Calculations on sodium lithium vanadium oxide (Na₂LiVO₄) (space group I4̄, #82) with r2SCAN yield a net magnetic moment μ of 0.00 μB per atom.
With r2SCAN+rVV10, we obtain for AlSiTe3 (space group P-31m) a net magnetic moment μ of 0.00 μB per atom.
With PBE, we obtain for yttrium titanium antimonide (YTiSb) (space group I4/mmm, #139) a net magnetic moment μ of 0.00 μB per atom.
Calculations on GdMg₆Pt₃ intermetallic (space group P6̄m2, #187) with r2SCAN (remark: the magnetic order is undecided) yield a net magnetic moment μ of 0.00 μB per atom.